r2SCAN run on Ho5S7 (holmium sulfide) in C2/m, No. 12 finished: electron–phonon coupling constant times mean square phonon energy in r2SCAN = 106 meV², Allen–Dynes logarithmic average frequency = 15.0 meV